{"formula": "BaBi", "sg": "P6̄2m", "xc": "r²SCAN", "cell volume V (Z = 6) [Å³]": 552.4}
{"formula": "HfZrSiO₆", "sg": "P3m1", "xc": "GGA-PBEsol", "cell volume V [Å³]": 88.18, "number of atoms in the cell": 9, "volume per atom [Å³]": 9.798}
{"formula": "PbHgTe₂", "sg": "R3m", "xc": "PBE+D3(BJ)", "cell volume V (hexagonal axes) [Å³]": 449.4, "number of formula units Z": 3}
{"formula": "Ti₃VB₄", "sg": "Cm", "xc": "GGA-PBEsol", "cell volume V (Z = 2) [Å³]": 159.9}